Cs2PdPt2S4 [Fmmm]
functional: r2SCAN+rVV10
ρ_calc: 6.30 g/cc
energy above the convex hull of competing phases: -5 meV/atom
atomization energy per atom: 4.28 eV/atom

Ba3PCl3 [Pm-3m]
functional: r2SCAN+D3
ρ_calc: 3.54 g/cc
energy above the convex hull of competing phases: 55 meV/atom

hcp Sc [P63/mmc]
functional: DFT-PBEsol
ρ_calc: 3.156 g/cc
mean nearest-neighbour distance: 3.169 angstrom
cell parameter a: 3.278 angstrom
unit cell dimension c: 5.084 angstrom
mean bond length between the Sc site and its 12 nearest neighbours: 3.223 angstrom
measured: density = 2.985 g/cm³ (hcp), a = 3.309, c = 5.256 Å (hcp)

BaTl6 [R-3]
functional: DFT (r2SCAN)
ρ_calc: 10.14 g/cc
energy above the convex hull of competing phases: 61 meV/atom
atomization energy per atom: 2.25 eV/atom
electronic density of states at the Fermi level N(E_F): 0.62 per eV per atom

Laves phase CsBi2
functional: DFT (r2SCAN)
ρ_calc: 7.81 g/cc
atomization energy per atom: 2.10 eV/atom
electronic density of states at the Fermi level N(E_F): 0.44 per eV per atom

SrAs2O6 [P-31m]
functional: DFT (r2SCAN)
ρ_calc: 4.92 g/cc
energy above the convex hull of competing phases: -100 meV/atom

Ho4In2O9 [C2/m]
functional: DFT (r2SCAN)
ρ_calc: 8.75 g/cc

BaSrGa4 [P6/mmm]
functional: DFT (r2SCAN)
ρ_calc: 5.12 g/cc
energy above the convex hull of competing phases: 2 meV/atom
atomization energy per atom: 3.12 eV/atom
electronic density of states at the Fermi level N(E_F): 0.50 per eV per atom

HfSeS [Pnma]
functional: DFT-PBE
ρ_calc: 6.54 g/cc
energy above the convex hull of competing phases: 63 meV/atom
atomization energy per atom: 5.43 eV/atom

TlMnRhSe3 [R3m]
functional: DFT (r2SCAN)
ρ_calc: 7.06 g/cc
energy above the convex hull of competing phases: 27 meV/atom
atomization energy per atom: 3.68 eV/atom

sphalerite-type cadmium telluride, (001) in-plane biaxial strain of +0.5%
functional: DFT-PBEsol
ρ_calc: 5.783 g/cc
mean nearest-neighbour distance: 2.818 angstrom
min. Te–1NN distance: 2.818 angstrom
maximum distance from Te to its first-shell neighbors: 2.818 angstrom
lattice strain perpendicular to the (001) planes: -0.679 %
measured: unstrained CdTe (F-43m): density = 5.84 g/cm³

ScSnS2Br [Pnma]
functional: DFT-PBE
ρ_calc: 3.82 g/cc
energy above the convex hull of competing phases: 10 meV/atom
atomization energy per atom: 4.25 eV/atom

U2C2As [C2/m]
functional: DFT (r2SCAN)
ρ_calc: 10.76 g/cc
energy above the convex hull of competing phases: -12 meV/atom
atomization energy per atom: 6.45 eV/atom
electronic density of states at the Fermi level N(E_F): 0.30 per eV per atom

Mo3Se2Br [P21/m]
functional: rev-vdW-DF2
ρ_calc: 6.15 g/cc
energy above the convex hull of competing phases: 103 meV/atom
electronic density of states at the Fermi level N(E_F): 0.11 per eV per atom

BeC2O4 [I4/mcm]
functional: r2SCAN+rVV10
ρ_calc: 2.07 g/cc
energy above the convex hull of competing phases: 170 meV/atom
atomization energy per atom: 6.01 eV/atom

InSe (indium monoselenide) [I4/mmm]
functional: DFT (r2SCAN)
ρ_calc: 6.43 g/cc
energy above the convex hull of competing phases: 76 meV/atom
atomization energy per atom: 3.07 eV/atom
measured: InSe (phase not stated): density = 5.56 g/cm³